| crystal | symmetry | case | theory | remark | calculated energy gap [eV] | observed |
|---|---|---|---|---|---|---|
| Cu3S3Y | R-3 | - | an optimally tuned hybrid with spin-orbit coupling | - | 2.32 | Cu3S3Y (trigonal, P-3): band gap 1.78 eV (conductivity) |
| Cu2Sc3Zn7 | R-3m | - | DFT (r2SCAN) | - | 0.00 | - |
| clinopyroxene CaGe2NiO6 | - | - | hybrid DFT (HSE06) | - | 4.32 | - |
| Mg4SeTe3 | Pmm2 | - | hybrid DFT (HSE06) | - | 2.90 | - |
| Cs12O3Cl5 | P-62m | - | r2SCAN+rVV10 | - | 0.00 | - |
| AsGa2In3P4 | I-4m2 | at 6 gigapascals | B1WC | - | 1.81 | - |
| Cl3IPt | C2/m | - | hybrid DFT (HSE06) | - | 1.27 | - |
| Sr7TiN6 | Pbcn | - | DFT (r2SCAN) | - | 1.92 | - |
| S3TeZn4 | Pm | - | DD-r2SCANH | doubtful: the cells may differ in a second way, such as a distortion that only some of them made, so their differences needn't come from the stated change | 2.50 | - |
| BeTi | Pm-3m | - | DFT (r2SCAN) | - | 0.00 | - |
| GeN4Si2 | R-3m | - | DFT (r2SCAN) | - | 3.05 | - |
| Al3AsGa2P4 | Imm2 | - | TASK | - | 2.41 | - |